compound & space group & theory & remark & result \\
\hline
InBiSe & P21/m & HSE06+D3(BJ) & - & volume of the conventional unit cell (Z = 2) 183.0 Å³ \\
Sc2ZrPd & P4/mmm & MS2 & - & unit cell volume (4 atoms) 82.52 Å³; volume per atom 20.63 Å³ \\
Co3Ni5 & Cmmm & r²SCAN & - & volume of the unit cell 169.9 Å³; number of formula units Z 2; volume per atom 10.62 Å³ \\
MgLaAg2 & P63/mmc & GGA-PBEsol & - & volume of the conventional unit cell (8 atoms) 185.3 Å³ \\
Ba3SrO4 & R-3m & r²SCAN & - & unit-cell volume (hexagonal axes) 485.3 Å³; number of formula units Z 3 \\
HfZrRu2Bi2 & P-4m2 & GGA-PBEsol & - & cell volume V 129.3 Å³; number of formula units Z 1; volume per atom 21.55 Å³ \\
delta-TiH2 & Fm-3m & GGA-PBE & - & volume of the conventional unit cell (Z = 4) 86.73 Å³; volume per atom 7.227 Å³ \\
LuAu2B2C & I4/mmm & GGA-PBEsol & - & conventional cell volume 160.0 Å³; number of atoms in the cell 12; volume per atom 13.33 Å³ \\
AlBNP & Cm & GGA-PBEsol & - & unit-cell volume 189.1 Å³; number of formula units Z 4 \\
MgCu4S3Te2 & R3m & HSEsol & - & volume of the unit cell (hexagonal axes) 616.3 Å³; number of formula units Z 3 \\
Rh3Zn4 & I4/mmm & r²SCAN & - & volume of the unit cell (14 atoms) 186.9 Å³ \\
Pd4Si & Cmmm & r²SCAN & - & cell volume V (Z = 2) 151.5 Å³ \\
Nb3Mn & Cmmm & HSE & - & cell volume V (8 atoms) 128.4 Å³ \\
NbV2Si6 & C222 & GGA-PBE & - & unit-cell volume 242.6 Å³; number of atoms in the cell 18 \\
Co2AlGe2 & P-3m1 & BLYP & - & volume of the unit cell 72.92 Å³; number of atoms in the cell 5 \\
Zn2SSe & P3m1 & PET-OMAD-S (machine-learned potential) & - & cell volume 249.2 Å³; number of formula units Z 3 \\
Ir4CuAl5 & P4/mmm & r²SCAN & - & unit cell volume (Z = 1) 133.1 Å³ \\
Rb3TiF7 & P4/mbm & SevenNet-l3i5 (machine-learned potential) & - & volume of the unit cell 415.3 Å³; number of formula units Z 2; volume per atom 18.88 Å³ \\
SrFe2O6 & P-31m & SevenNet-l3i5 (machine-learned potential) & not the ground state & conventional cell volume (Z = 1) 117.2 Å³ \\
Tl3Ce3GeS8 & R-3m & r²SCAN+rVV10 & - & conventional cell volume (hexagonal axes) 1256 Å³; number of formula units Z 3 \\
PtGe & P213 & r²SCAN+SOC & - & cell volume V 131.5 Å³; number of atoms in the cell 8 \\
AgNi2F7 & C2/c & PBE+U & - & volume of the unit cell (Z = 4) 503.6 Å³; volume per atom 12.59 Å³ \\
Mg2CdSe2Te & Cmc21 & GGA-PBEsol & - & volume of the unit cell 691.6 Å³; number of atoms in the cell 24 \\
SrGa2 & I41/amd & GGA-PBEsol & - & conventional cell volume 297.2 Å³; number of formula units Z 4 \\
3C-SiC & - & non-SCC DFTB (tight binding) & - & unit cell volume (Z = 4) 84.27 Å³; volume per atom 10.53 Å³ \\
CsKH2Cl4 & I422 & r²SCAN & - & conventional cell volume 439.5 Å³; number of formula units Z 2 \\
Hf3P2Se2S & Amm2 & PET-OMat-S (machine-learned potential) & - & cell volume 328.0 Å³; number of formula units Z 2 \\
Sr3AsFBr2 & P4/mmm & PET-MAD-S 1.6 (machine-learned potential) & - & volume of the unit cell (7 atoms) 227.8 Å³; volume per atom 32.54 Å³ \\
h-ScN & P63/mmc & r²SCAN & - & unit cell volume (Z = 2) 53.57 Å³ \\
In3GaP3As & R3m & MACE-MPA-0+D3(BJ) (machine-learned potential) & - & conventional cell volume (hexagonal axes) 604.4 Å³; number of formula units Z 3; volume per atom 25.18 Å³ \\
PrB6 & Pm-3m & r²SCAN+rVV10 & - & unit-cell volume 70.70 Å³; number of formula units Z 1; volume per atom 10.10 Å³ \\
cubic perovskite LaCoO3 & - & GGA-PBEsol & - & volume of the conventional unit cell 54.17 Å³; number of formula units Z 1 \\